crystal	space group	case	functional	remark	result
In3Ga2N5	I-4m2	-	DFT-r2SCAN	-	volume 13.8 Å³ per atom
As2O2Cl6	P21/c	-	r2SCAN+rVV10	-	hole mass (along b) 9.6 m_e; hole mass (at 3° from c) 14 m_e; hole mass (at 3° from the normal to the bc plane) 18 m_e
K$_2$PtS$_{15}$	Cc	-	r2SCAN+rVV10 shifted to the HSE06 gap	-	theoretical onset above band gap 0.06 eV; onset of direct absorption at 10 per μm 2.80 eV; direct absorption at 589 nm 0.00 per μm; efficiency of an ideal solar cell 0.5 μm thick by direct absorption 8.2 %
Al in place of Si at the interface of C49-TiSi2(010) on Si(001)	-	1.69×10¹⁴ per cm²	DFT-r2SCAN	a nearly equal site gives another shift; the contact is strongly strained; an idealized interface; this method failed its lab check	energy relative to the main interface site (in place of Si, in the interior of C49-TiSi2) 0.27 eV
Fe$_4$NiGa$_2$	R-3m	-	DFT-r2SCAN	-	volume 12.1 Å³ per atom
ordered Si$_{0.5}$Ge$_{0.5}$TeI	P-1	-	r2SCAN+rVV10	-	mean electron mass 0.17 electron masses
Ba$_3$Cr$_2$O$_8$	C2	neutral vacant Cr site (Va$_{Cr}$), Cr-rich growth conditions	r2SCAN+U	-	defect formation energy 9.01 eV
SbAsTeSe$_2$	R3m	mobile electrons	HSE06 + spin-orbit coupling	-	Seebeck coefficient at 900 K (doping 1e+18 per cm³) -83 μV/K; Seebeck coefficient at 900 K (doping 1e+19 per cm³) -233 μV/K; Seebeck coefficient at 900 K (doping 1e+20 per cm³) -167 μV/K
TiWC$_2$	P6$_3$/mmc	-	DFT-r2SCAN	-	density 10.50 g/cm³; energy above competing phases 9 meV/atom; cohesive energy 7.57 eV/atom; states at Fermi level 0.09 per eV per atom
SnPO$_3$F	P2$_1$/c	-	r2SCAN+rVV10	-	bulk modulus 26 GPa
KZr$_2$(AsO$_4$)$_3$	R-3c	-	DFT-HSE06	-	theoretical least direct gap 6.28 eV; theoretical band gap with spin-orbit coupling 6.28 eV
ordered Mg$_{0.5}$Hg$_{0.5}$Te	I-42d	vacant Te site (Va$_{Te}$)	DD-RSH-CAM	-	transition level above valence band (+2/0) 1.07 eV; transition level below conduction band (+2/0) 0.95 eV
In$_3$P$_2$As	Immm	-	GFN1-xTB (tight binding)	-	bulk modulus 97 GPa
BiSb$_3$S$_6$	P2$_1$/m	-	r2SCAN + spin-orbit coupling	The undoped crystal's own electrons and holes change the coefficient by 10 μV/K or more up to 10¹⁹ per cm³ at 900 K, and the second set's often at heavier doping and lower temperature too. Those values hang on the gap, and on giving electrons and holes the same relaxation time. r2SCAN usually makes a gap too narrow. HSE06 gives these bands a gap of 1.24 eV	undoped Seebeck coefficient (600 K) -465 μV/K; undoped Seebeck coefficient (900 K) -286 μV/K
Ba$_4$PtAu	C2/c	-	r2SCAN+rVV10	-	volume 45.8 Å³ per atom
Ba$_3$Pb$_2$Cl$_{10}$	R-3m	-	r2SCAN+rVV10	-	mean Bader basin volume (Ba) 26.2 Å³; mean Bader basin volume (Pb) 23.9 Å³; mean Bader basin volume (Cl) 31.6 Å³
CuGaOS	P21/c	-	DFT-r2SCAN	-	field gradient Vzz (S) 10.2 ×10²¹ V/m²; field gradient's asymmetry (S) 0.27; quadrupole coupling size (S) 17.2 MHz; highest NQR line (S) 8.70 MHz
Cu$_2$CrCl$_6$	P-1	-	DFT-HSE06	-	theoretical band gap 0.06 eV
Ta$_5$Pd$_2$	I4/mmm	+0.8% equibiaxial strain in (001)	MACE-MPA-0 (machine-learned potential)	-	energy relative to the unstrained cell 1.908 meV/atom; mean in-plane stress, positive in tension 2.209 GPa
amorphous GeO2	-	O vacancy, mean over sites	DFT-HSE06	this method failed its lab check; a learned potential made the glass	effective correlation energy U (charge +1) -0.67 eV; effective correlation energy U (charge 0) 3.16 eV; effective correlation energy U (charge -1) -0.66 eV
NaVN$_2$	I-42d	-	HSEsol	-	volume 13.1 Å³ per atom
Ag$_3$ReF$_7$	Cm	-	DFT-HSE06	doubtful	theoretical band gap 1.76 eV
RbNa$_2$AgO$_2$	Pnnm	-	DFT (LDA)	-	energy of formation -1.20 eV per atom
SrCu$_2$O$_3$	Cmmm	-	DFT-r2SCAN	-	highest mode slope 4.0 cm-1/GPa; highest mode Gruneisen parameter 0.60; least Gruneisen parameter of modes from 50 cm-1 -0.5; bulk modulus 90 GPa